Computed values

- Sc₆RhAu₅ (#65): r²SCAN elastic constant C44 40.4 GPa, elastic constant C55 47.3 GPa
- alpha-O: r2SCAN+D3(BJ) atomic volume 17.8 A^3/atom
- Sr6ZnN (C2/m): r2SCAN+rVV10 magnetisation μ0M 0.040 T, electron spin polarisation at εF 18 %
- NbCoAs2 (Pnma): r²SCAN Nb 4d PDOS at EF (states/eV/Nb atom) 0.70, Co 3d PDOS at EF (states/eV/Co atom) 0.92, As 4s PDOS at EF (states/eV/As atom) 0.013, As 4p PDOS at EF (states/eV/As atom) 0.15
- ordered Sr₀.₅Ca₀.₅LaTe₂ (#10): r2SCAN+rVV10 average volume of strontium atoms by Bader partitioning 19.8 Å3, average volume of calcium atoms by Bader partitioning 15.2 Å3, average volume of lanthanum atoms by Bader partitioning 25.1 Å3, average volume of tellurium atoms by Bader partitioning 46.5 Å3
- Ag2CdSnTe4 (I-42m), -2% uniaxial strain along [001]: rVV10 calculated band gap 0.00 eV
- Ag2CdGeTeSe3 (Cm), Er on Cd's site, in the growth that favours it most: r2SCAN+rVV10 with HSE06 band edges defect formation energy at the valence band maximum (q = +1) 0.97 eV, defect formation energy at the valence band maximum (q = 0) 1.66 eV, defect formation energy at the valence band maximum (q = -1) 2.91 eV
- MgRh₂Si₂ (#139): r²SCAN Vzz at the Si nucleus -1.46 ×10²¹ V/m², Si quadrupolar asymmetry parameter ηQ 0.00
- ferroelectric CsH₂AsO₄: r²SCAN vibrational Helmholtz free energy at 50 K 120 meV atom⁻¹, vibrational Helmholtz free energy at 100 K 117 meV atom⁻¹, vibrational Helmholtz free energy at 200 K 104 meV atom⁻¹, vibrational Helmholtz free energy at 298 K 85 meV atom⁻¹, vibrational Helmholtz free energy at 600 K -3 meV atom⁻¹, vibrational Helmholtz free energy at 1000 K -167 meV atom⁻¹
- IrP2 (P21/c), Si on P's site, site 4e at 0.34 0.62 0.13, in the growth that favours it most: r2SCAN with HSE06 band edges defect formation energy at the valence band maximum (q = 0) 1.15 eV, defect formation energy at the valence band maximum (q = -1) 1.16 eV
- Co₁₅Ni₂Pd (#162): r²SCAN E_form 0.03 eV/atom
- Pd₅Al₂Ge (#55): r²SCAN 4p orbital population per Ge atom (occupied states) 2.7, occupied Ge 4p band centre relative to EF -4.62 eV
- La₂Ag₂O₂SeS (#99): r²SCAN energy offset between the first and second valence bands 0.00 eV
- PbZrO₃ (#14): HSE06 calculated smallest direct gap 4.10 eV, calculated electronic band gap Eg with SOC included 3.81 eV, calculated minimum vertical band gap in the presence of SOC 3.92 eV
- SrTe₂F₁₀ (#15), positive charge carriers (holes): HSE06 with spin–orbit coupling thermopower S with 1e+18 carriers/cm³ at 600 K 787 μV K⁻¹, thermopower S with 1e+19 carriers/cm³ at 600 K 589 μV K⁻¹, thermopower S with 1e+20 carriers/cm³ at 600 K 391 μV K⁻¹, thermopower S with 1e+21 carriers/cm³ at 600 K 197 μV K⁻¹
- Cu2S (P43212), no spin: r2SCAN+rVV10 ρ_calc 6.14 g/cm^3, energy of cohesion 3.98 eV/atom [measured: Cu2S (phase not stated): cohesive energy 3.55 eV per atom (heats of formation); Cu2S (tetragonal, P41212): density 5.93 g/cm³ (quenched high-pressure form, specific gravity)]
- ScAsS (#129): r²SCAN interband ε2 at 0.5 eV 1.9, interband ε2 at 0.75 eV 1.2, interband ε2 at 1 eV 3.8, interband ε2 at 1.25 eV 3.6, interband ε2 at 1.5 eV 13, interband ε2 at 2 eV 12
- Ca₂NbN₃ (#36), at 600 K: r²SCAN κL along a in a single 100 nm grain 4.3 W m-1 K-1, lattice thermal conductivity κL of an individual 100 nm crystallite along the b axis 4.8 W m-1 K-1, lattice thermal conductivity along the c axis within a single 100 nm grain 7.6 W m-1 K-1
- Y₂Cr₂C₃ (#12): r²SCAN maximum local spin magnetic moment μ_spin within a sphere 0.78 μB
- Li4ZnSe3 (Cc): r²SCAN hole effective mass along the c axis 0.50 m_0, mh* along b 2.0 m_0
- SrCa₂WN₄ (#31): r²SCAN energy at which optical absorption first reaches 10 per micrometre 3.648 eV, optical reflectivity at a wavelength of 589 nm 17.27 %, refractive index at a wavelength of 589 nm 2.422, 589 nm extinction coefficient 0.000, refractive index at a wavelength of 193 nm 2.323, 193 nm extinction coefficient 1.427
- LaYCu₂O₂Te₂ (#99): HSE06 with spin–orbit coupling Sa (undoped, 900 K) 590 μV K⁻¹, Seebeck coefficient along c at zero doping and T = 900 K -877 μV K⁻¹
- Ni15RhGe4 (P4/mmm): r²SCAN ρλ figure of merit along the worst transport axis 37.4 ×10⁻¹⁶ Ω m², spin polarization of the current 23 %
- ordered Mg₀.₂Zn₀.₈ (#87): PBEsol minimum optical phonon frequency ω_min at the Γ point (imaginary modes negative) 84.24 cm⁻¹, ρph(300 K) in the ab plane 8.845 micro-ohm cm, phonon-limited electrical resistivity ρc at 300 K 9.374 micro-ohm cm, electron-phonon coupling constant λ 0.722, 300 K electron mean free path 8.510 nm
- BiFePtO₆ (#163): r2SCAN+U √⟨u²⟩ per Cartesian component for Bi at 0 K 0.027 Å, √⟨u²⟩ per Cartesian component for Fe at 0 K 0.039 Å, √⟨u²⟩ per Cartesian component for Pt at 0 K 0.025 Å, √⟨u²⟩ per Cartesian component for O at 0 K 0.055 Å
- NiCu₅Ga₂ (#123): r²SCAN small-sphere absorption in water over the 400–700 nm range 22 μm²/μm³, small-sphere absorption in water over the 700–1350 nm range 3.4 μm²/μm³
- B₃As₂Sb (#119), point defect Se_{As}, 1 in 10: HSE06 calculated largest energy gap near the Fermi level 1.246 eV, calculated E_LUMO − E_HOMO 0.000 eV
- Mg₂Co₃Ge (#166): r2SCAN with spin–orbit coupling anisotropy constant K 1.27 MJ/m³, magneto-crystalline anisotropy energy E_MCA 0.22 meV per magnetic atom
- perovskite BaZrS₃, point defect Zr_{Ba}, in the growth that favours it most: r2SCAN+rVV10 with HSE06 band edges (remark: further charges may be stable) defect formation energy at the valence band maximum (q = +2) -2.29 eV, defect formation energy at the valence band maximum (q = +1) -0.49 eV, defect formation energy at the valence band maximum (q = 0) 1.31 eV
- Hg2CdSe2S (Cmc21): r2SCAN+rVV10 E_above_hull 39 meV atom⁻¹, energy of cohesion 2.27 eV/atom, ρ_calc 7.05 g/cm^3, energy of formation including the spin-orbit interaction -0.400 eV/atom
- rhombohedral Bi₂Te₃, electrons as charge carriers: HSE06 with spin–orbit coupling thermopower S with 1e+18 carriers/cm³ at 300 K -76 μV K⁻¹, thermopower S with 1e+19 carriers/cm³ at 300 K -182 μV K⁻¹, thermopower S with 1e+20 carriers/cm³ at 300 K -47 μV K⁻¹
- CsNpVCl₆ (#149): r2SCAN+U+rVV10 m*_DOS (electrons) 19 m_0, Nc at 300 K 2e+21 cm^-3, ΔE to next CB (same spin) 0.13 eV, density-of-states mass md* for holes 20 m_0, effective valence band density of states (300 K) 2.3e+21 cm^-3, splitting between the top valence band and the next same-spin band 0.11 eV